Simulation summary

At the DFT (r2SCAN) level, Ta5Ga13 (space group Cmmm) shows a CIE 1976 lightness of 76, a colour parameter a* of 1, a b* value of -2 and a chroma in the CIE L*a*b* colour space of 3.

According to DFT (r2SCAN), PdAl₂ (space group Pnma, orthorhombic) has a CIE 1976 lightness of 81, a colour parameter a* of -1, a b* value of -1 and a chroma in the CIE L*a*b* colour space of 2.

According to DFT (r2SCAN), Sc₅Ni₃ (space group P6₃/mcm, hexagonal) has a CIE 1976 lightness of 78, a colour parameter a* of -3, a b* value of -1 and a chroma in the CIE L*a*b* colour space of 3.

According to DFT (r2SCAN), MgNi₂As (space group Cmcm, orthorhombic) has a CIE 1976 lightness of 75, a colour parameter a* of 7, a b* value of 6 and a chroma in the CIE L*a*b* colour space of 9.

According to DFT (r2SCAN), LaRhAl₅ (space group P4/mmm, tetragonal) has a CIE 1976 lightness of 77, a colour parameter a* of 2, a b* value of -2 and a chroma in the CIE L*a*b* colour space of 3.

At the DFT (r2SCAN) level, ZrNb₂ (space group I4/mmm, tetragonal) shows a CIE 1976 lightness of 81, a colour parameter a* of 2, a b* value of 5 and a chroma in the CIE L*a*b* colour space of 5.

At the DFT (r2SCAN) level, Ag₅In₃ (space group Cmmm, orthorhombic) shows a CIE 1976 lightness of 92, a colour parameter a* of 0.00, a b* value of 3 and a chroma in the CIE L*a*b* colour space of 3.

According to DFT (r2SCAN), Ba₂IrPdGa₆ (space group R3̄m, rhombohedral) has a CIE 1976 lightness of 78, a colour parameter a* of -2, a b* value of 0.00 and a chroma in the CIE L*a*b* colour space of 2.

At the DFT (r2SCAN) level, HfGa (space group I4₁/amd, tetragonal) shows a CIE 1976 lightness of 72, a colour parameter a* of 6, a b* value of 2 and a chroma in the CIE L*a*b* colour space of 6.

According to DFT (r2SCAN), YIrH3 (space group Cmcm) has a CIE 1976 lightness of 73, a colour parameter a* of 1, a b* value of 11 and a chroma in the CIE L*a*b* colour space of 11.

At the DFT (r2SCAN) level, Sr₂Ir₂Si (space group C2/c, monoclinic) shows a CIE 1976 lightness of 72, a colour parameter a* of 0.00, a b* value of -1 and a chroma in the CIE L*a*b* colour space of 1.

At the DFT (r2SCAN) level, Sr₂Pd₄AsP₃ (space group P4̄m2, tetragonal) shows a CIE 1976 lightness of 80, a colour parameter a* of -5, a b* value of 28 and a chroma in the CIE L*a*b* colour space of 29.

At the DFT (r2SCAN) level, Sm4Pd10In21 (space group C2/m) shows a CIE 1976 lightness of 82, a colour parameter a* of -1, a b* value of 1 and a chroma in the CIE L*a*b* colour space of 1.

At the DFT (r2SCAN) level, RaMg3Pb2 (space group C2/m) shows a CIE 1976 lightness of 79, a colour parameter a* of -1, a b* value of -1 and a chroma in the CIE L*a*b* colour space of 2.

According to DFT (r2SCAN), Sr3Pd3Ga8 (space group Immm) has a CIE 1976 lightness of 81, a colour parameter a* of -1, a b* value of 2 and a chroma in the CIE L*a*b* colour space of 2.

According to DFT (r2SCAN), MoGaAl₄ (space group Cmc2₁, orthorhombic) has a CIE 1976 lightness of 79, a colour parameter a* of 1, a b* value of -4 and a chroma in the CIE L*a*b* colour space of 5.

According to r2SCAN+rVV10, Ba₃SnN (space group P6₃/mmc, hexagonal) has a CIE 1976 lightness of 63, a colour parameter a* of 3, a b* value of 4 and a chroma in the CIE L*a*b* colour space of 5.

At the DFT (r2SCAN) level, Ag5F (space group Cmmm) shows a CIE 1976 lightness of 79, a colour parameter a* of 7, a b* value of 18 and a chroma in the CIE L*a*b* colour space of 19.

At the r2SCAN+rVV10 level, Au2InBi2 (space group P63/mmc) shows a CIE 1976 lightness of 86, a colour parameter a* of 1, a b* value of 2 and a chroma in the CIE L*a*b* colour space of 3.

At the DFT (r2SCAN) level, Ni₂Rh₄GaAl (space group P4/mmm, tetragonal) shows a CIE 1976 lightness of 84, a colour parameter a* of 1, a b* value of 3 and a chroma in the CIE L*a*b* colour space of 3.

At the DFT (r2SCAN) level, Mg₅IrAu (space group P4/mmm, tetragonal) shows a CIE 1976 lightness of 83, a colour parameter a* of 3, a b* value of 5 and a chroma in the CIE L*a*b* colour space of 6.

At the DFT (r2SCAN) level, Y₆RuZn₅ (space group Cmmm, orthorhombic) shows a CIE 1976 lightness of 75, a colour parameter a* of -1, a b* value of 1 and a chroma in the CIE L*a*b* colour space of 2.

At the DFT (r2SCAN) level, Sc₂Rh₂O₇ (space group Fd3̄m, cubic) shows a CIE 1976 lightness of 53, a colour parameter a* of -1, a b* value of -6 and a chroma in the CIE L*a*b* colour space of 6.

According to DFT (r2SCAN), YMg₉Au₃ (space group C2/m, monoclinic) has a CIE 1976 lightness of 86, a colour parameter a* of 0.00, a b* value of 0.00 and a chroma in the CIE L*a*b* colour space of 0.00.

According to DFT (r2SCAN), D023 hafnium trialuminide (space group I4/mmm, tetragonal) has a CIE 1976 lightness of 81, a colour parameter a* of 1, a b* value of 2 and a chroma in the CIE L*a*b* colour space of 2.

At the DFT (r2SCAN) level, Zr2Ir3PtSi4 (space group P-4m2) shows a CIE 1976 lightness of 75, a colour parameter a* of 3, a b* value of 1 and a chroma in the CIE L*a*b* colour space of 3.

At the DFT (r2SCAN) level, PtAgB (space group R3̄m, rhombohedral) shows a CIE 1976 lightness of 80, a colour parameter a* of -2, a b* value of -3 and a chroma in the CIE L*a*b* colour space of 3.

At the DFT (r2SCAN) level, Sr₂PdGe₃ (space group Fmmm, orthorhombic) shows a CIE 1976 lightness of 69, a colour parameter a* of 0.00, a b* value of -3 and a chroma in the CIE L*a*b* colour space of 3.

According to r2SCAN+rVV10, CaY₂P (space group R3̄m, rhombohedral) has a CIE 1976 lightness of 64, a colour parameter a* of 4, a b* value of 12 and a chroma in the CIE L*a*b* colour space of 13.

At the DFT (r2SCAN) level, Ca₃Pd₆PtB₂ (space group R3̄m, rhombohedral) shows a CIE 1976 lightness of 81, a colour parameter a* of -3, a b* value of 6 and a chroma in the CIE L*a*b* colour space of 7.

According to DFT (r2SCAN), Zr₂Ti₂N₃ (space group C2/m, monoclinic) has a CIE 1976 lightness of 78, a colour parameter a* of -2, a b* value of -1 and a chroma in the CIE L*a*b* colour space of 2.

At the DFT (r2SCAN) level, Ti₂Pd₉Al (space group P4/mmm, tetragonal) shows a CIE 1976 lightness of 85, a colour parameter a* of 1, a b* value of 3 and a chroma in the CIE L*a*b* colour space of 3.